Simulation summary

* Ra2CuPoO6 (space group I4/mmm): HSE maximum magnitude of the atomic-sphere moment μ(Cu) 0.72 μ_B
* monoclinic Ag3AlIn (space group P2_1/c): r²SCAN 4d-projected local density of states at the Fermi level per eV per silver atom 0.056, 5s-projected local density of states at the Fermi level per eV per indium atom 0.15, 5p-projected local density of states at the Fermi level per eV per indium atom 0.33, 3p-projected local density of states at the Fermi level per eV per aluminum atom 0.37
* triclinic CaO8PuSe2 (space group P-1): r2SCAN+U magnetic moment per atom 0.17 μ_B/atom
* Ti4VB4C3 (space group P-3m1): r²SCAN 300 K resistivity of 8-nm-wide square nanowires calculated with the r²SCAN functional 32.6 μΩ-cm
* monoclinic Ag2Au3Pd4 (space group C2/m): r²SCAN mean ε2 over 800–2500 nm (interband only, no Drude term) 26
* cubic AgF6FeRb2 (space group Fm-3m): r2SCAN+U calculated direct band gap 2.12 eV
* V3WMn4 (space group Pmmm): r²SCAN calculated band-gap energy 0.00 eV
* monoclinic Cl6PdRu (space group C2/m): r2SCAN+rVV10 electron effective mass for density of states calculations 7.2 m_e, conduction band effective density of states Nc at 300 K 4.8e+20 cm^-3, energy distance to the next-lowest conduction band with the same spin orientation 0.02 eV, hole mass 1.3 m_e, mh* (DOS) 4.6 m_e, valence-band effective DOS at 300 K 2.5e+20 cm^-3
* tetragonal AgHfNb (space group P4/nmm): HSEsol+SOC density of states within about 0.2 eV of the Fermi energy 0.644 states/eV per atom
* Cr3Si contact to GaP(001): r²SCAN γ_int 1.30 J/m2
* bilayer with MoTe2 on top of Mo0.5W0.5Se2: HSE06 with r2SCAN's spin-orbit shift calculated bandgap of Mo0.5W0.5Se2 1.76 eV, calculated bandgap of MoTe2 1.37 eV
* tetragonal Ga2TiZn (space group P4/mmm): r²SCAN modulus of rigidity (G) 77.4 GPa, Young's modulus E 190 GPa, Poisson's ratio (μ) 0.23, volumetric mass density 7.07 g/cm3, bulk modulus −V(∂P/∂V) 117 GPa, universal anisotropy factor AU 0.02